DFT results

| formula | symmetry | system | method | remark | ΔEf [eV/atom] |
|---|---|---|---|---|---|
| In3GaAl2Sb6 | Pmm2 | - | GGA-PBEsol | - | -0.1 |
| tetragonal YTi₂Al₄ | I4/mmm, #139 | - | HSE | doubtful: it includes the strain energy of another functional's geometry | -0.5 |
| orthorhombic Cu₉Al₂₇As₁₇NSe₁₈ | Pmm2, #25 | - | HSEsol | - | -0.7 |
| tetragonal BaAl₂Cd₂ | I4/mmm, #139 | - | HSE | - | -0.2 |
| Y3PdPt8 | R3m | - | r²SCAN | - | -1.0 |
| Pr11Bi2V6O28(AsO4)5 | C2 | - | r²SCAN | - | -2.8 |
| MoS1.771Se0.229 | R3m | random alloy | r²SCAN+rVV10 | - | -1.0 |
| tetragonal Ti₇AlBi₂O₂ | I4/mmm, #139 | - | r²SCAN | - | -1.1 |
| Mn8Si | I4/mmm | - | r²SCAN | - | -0.1 |
| tetragonal Sr₃CoNbN₄ | P4̄2m, #111 | - | r²SCAN | - | -0.8 |
| tetragonal La₆Fe₉Al₄As | I4/mcm, #140 | - | r²SCAN | - | -0.3 |
| rhombohedral Ca₃Ni₃PdO₈ | R3̄m, #166 | - | r²SCAN+U | - | -1.9 |